Compound, Symmetry, Theory, Remark, Result
cubic manganese mononitride, No. 225, WC, not the ground state, unit cell volume 67.10 Å³; number of formula units Z 4
hexagonal ZrFe6P4 (zirconium iron phosphide), No. 187, PBEsol, -, unit cell volume (11 atoms) 122.6 Å³
InGa2Al3As6, Pm, MACE-MPA-0 (machine-learned potential), -, unit cell volume 293.2 Å³; number of atoms in the cell 12
tetragonal Sr2CoTeO6, No. 87, MACE-MPA-0 (machine-learned potential), -, unit cell volume 263.5 Å³; number of atoms in the cell 20
orthorhombic SrLaCuCoO5, No. 25, r²SCAN, -, unit cell volume (Z = 1) 113.1 Å³
rhombohedral BAlSb2, No. 160, PET-OMAD-S (machine-learned potential), -, "unit cell volume (hexagonal axes, Z = 3) 277.7 Å³"
LiIrGa2, Fm-3m, LDA, -, unit cell volume (16 atoms) 213.1 Å³
orthorhombic intermetallic W3Sn2, No. 51, r²SCAN, -, unit cell volume (Z = 16) 1838 Å³; volume per atom 22.98 Å³
cubic intermetallic KNa3, No. 225, PET-OMAD-S (machine-learned potential), -, unit cell volume (16 atoms) 698.9 Å³; volume per atom 43.68 Å³
tetragonal NbGeSb, No. 129, PBEsol, -, unit cell volume 112.1 Å³; number of atoms in the cell 6
CaPtGe, Imm2, PBEsol, -, unit cell volume (12 atoms) 232.1 Å³
trigonal LiMgAlAs2 (lithium magnesium aluminum arsenide), No. 156, PBE, -, unit cell volume 98.60 Å³; number of formula units Z 1
tetragonal KNa2AuO (potassium sodium gold oxide), No. 123, MACE-MPA-0 (machine-learned potential), -, unit cell volume 116.9 Å³; number of atoms in the cell 5
AlN, F-43m, WC, -, unit cell volume 84.27 Å³; number of atoms in the cell 8
VB2, R-3m, r²SCAN, -, unit cell volume (hexagonal axes) 79.43 Å³; number of atoms in the cell 9
CdI2-type nickel(IV) oxide, -, r²SCAN, -, unit cell volume 30.75 Å³; number of formula units Z 1; volume per atom 10.25 Å³
CaLaNO, R3m, PBEsol, -, unit cell volume (hexagonal axes) 194.3 Å³; number of atoms in the cell 12
hexagonal Ir4SiGe, No. 187, PBEsol, -, unit cell volume 83.42 Å³; number of formula units Z 1
orthorhombic In2GaAl2N5 (indium gallium aluminum nitride), No. 44, PET-MAD-S 1.6+D3(BJ) (machine-learned potential), -, unit cell volume 247.6 Å³; number of atoms in the cell 20
monoclinic CsSrPSe4, No. 11, r²SCAN+rVV10, -, unit cell volume 441.3 Å³; number of atoms in the cell 14; volume per atom 31.52 Å³
rhombohedral CdMg4S5 (cadmium magnesium sulfide), No. 160, PBEsol, -, unit cell volume (hexagonal axes) 689.2 Å³; number of atoms in the cell 30
orthorhombic intermetallic TaNb3Au, No. 65, HSE06, -, unit cell volume 353.8 Å³; number of atoms in the cell 20
rhombohedral SrCaC2O6, No. 148, LDA, -, "unit cell volume (hexagonal axes, 30 atoms) 376.4 Å³"
monoclinic K4Mo5O15(SeO3)2·2H2O, No. 5, r²SCAN, -, unit cell volume 2209 Å³; number of formula units Z 4